Computed values

Task: estimate the HSE06, as a correction to r2SCAN result for the (001) facet of AuSc3O6 (P-1, no. 2).
Answer: surface ionisation energy calculated with HSE06 7.99 eV and surface HSE06 electron affinity 4.42 eV

Q: What does HSE06, as a correction to r2SCAN+rVV10 give for the (31-2) surface of BaSr4O5 (C2/m)?
A: The surface ionisation energy calculated with HSE06 is 4.45 eV and the HSE06 electron affinity of the most stable surface is 0.06 eV.

Task: estimate the HSE06, as a correction to r2SCAN+rVV10 result for the (001) facet of Li2CaSiO4 (I-42m, no. 121).
Answer: surface ionisation energy calculated with HSE06 5.90 eV and HSE06 electron affinity of the most stable surface -1.39 eV

Task: estimate the HSE06, as a correction to r2SCAN+rVV10 result for the (130) facet of Ag2ZnGeTe3S (Cm, no. 8) (against: water).
Answer: surface ionisation energy calculated with HSE06 4.97 eV and surface HSE06 electron affinity 4.37 eV

Q: What does HSE06, as a correction to r2SCAN give for the (101) facet of Li2VF6 (P2/m, no. 10)?
A: The surface ionisation energy calculated with HSE06 is 8.97 eV and the surface HSE06 electron affinity is 5.98 eV.

Task: estimate the HSE06, as a correction to r2SCAN+rVV10 result for the (10-2) facet of double perovskite Ca3TeO6 (remark: about 1.8 eV more on a face of like energy).
Answer: surface ionisation energy calculated with HSE06 5.71 eV and HSE06 electron affinity of the most stable surface 0.18 eV

Task: estimate the HSE06, as a correction to r2SCAN+rVV10 result for the (10-2) facet of LaGeS3 (P21/c, no. 14) (remark: about 0.9 eV more on a face of like energy).
Answer: surface ionisation energy calculated with HSE06 5.49 eV and HSE06 electron affinity of the most stable surface 2.64 eV